First-principles data

NiPr3 in Pnma / r²SCAN / shear modulus G: 14 GPa / Young's modulus: 37 GPa
nickel chlorate in P2_1/c / r2SCAN+U / shear modulus G: 16 GPa / Young's modulus: 40 GPa